Crystal; Space group; Case; Theory; Remark; Conduction band minimum below the vacuum level [eV]
(10-10)-oriented Ag2 Ba1 Mn1 O8 V2 surface; P-3, No. 147; outermost layer AgO (out of AgVO2), subsurface VO (out of AgVO2) and O, from the bulk band edges; r2SCAN+U; -; 3.3
(1 0 0)-oriented O3 Se1 Sr1 surface; Pnma, No. 62; outermost layer O, subsurface Se, from the bulk band edges; HSE06; -; 1.1
(1 0 1)-oriented Al2 Si1 Te1 surface; I-42d, No. 122; outermost layer half a plane of Al, subsurface Te, from the bulk band edges; HSE06; -; 3.5
(0 0 1)-oriented F2 Fe1 surface; Pbcn, No. 60; 9.8 Å thick film; PBEsol; not the ground state; 4.7
(1 0 0)-oriented ordered Hf0.875Zr0.125O2 surface; P-1, No. 2; outermost layer 2 O, subsurface 2 O and HfZrO2, from the bulk band edges; r²SCAN; -; 1.8
(11-20)-oriented Cl12 Co1 Sc7 surface; R-3, No. 148; outermost layer Cl, subsurface Cl, from the bulk band edges; HSE06; -; 3.6
CsOH·3H2O; P21/c; (10-1) surface, ending in H over CsH, from the bulk band edges; r2SCAN+rVV10; -; 0.7
(21-30)-oriented Al4 C4 Si1 surface; P63mc, No. 186; outermost layer Al3C2, subsurface Al2Si2C4, from the bulk band edges; HSE06; -; 3.0
(0 0 1)-oriented alpha-Zn3(PO4)2 surface; C2/c, No. 15; outermost layer ZnO, subsurface O, from the bulk band edges; r²SCAN; -; 4.2
(1 1 0)-oriented O7 Sc3 W1 surface; C2221, No. 20; outermost layer half a plane of O, subsurface 2 O, 2 Sc, 2 Sc, 2 O, 2 O and 2 O, from the bulk band edges; HSE06; -; 3.5
(11-20)-oriented O2 Sr1 Zn1 surface; R-3m, No. 166; 5.7 Å thick film; r²SCAN; -; 2.0
H2 S2 Se1 Th2; -; isolated sheet; PBEsol+SOC; -; 4.5
(0 1 0)-oriented Mg3 Nb2 O8 surface; Cmce, No. 64; outermost layer half a plane of MgO2, subsurface 2 O, from the bulk band edges; r²SCAN; -; 2.7
(1 1 0)-oriented trirutile Fe2TeO6 surface; -; outermost layer 3 O, subsurface Fe4Te2O6, from the bulk band edges; r2SCAN+U; -; 5.8
(0 0 1)-oriented ordered Hg0.4Cd0.4Zn0.2Te surface; I-4m2, No. 119; outermost layer half a plane of Hg, subsurface Te and Hg, from the bulk band edges; r2SCAN+rVV10; -; 4.5
(1 0 0)-oriented Ag1 I2 Tl1 surface; I4/mcm, No. 140; 8.2 Å thick film; sX-LDA; -; 4.4